First-principles data

Calculations on cubic strontium fluoride with PET-OMat-S (machine-learned potential) yield a lowest Γ-point phonon frequency excluding acoustic modes (imaginary reported as negative) of 199.5 1/cm, an average κ_L at 300 K of 6.098 W/(m·K) and an average lattice thermal conductivity of the isotopically pure crystal at 300 K of 6.104 W/(m·K). When it is measured, the thermal conductivity is 8.3 W/(m K) (cubic, single crystal, 300 K).

Calculations on W2IrCu [Pmm2, #25] with r2SCAN yield a lowest Γ-point phonon frequency excluding acoustic modes (imaginary reported as negative) of 81.28 1/cm.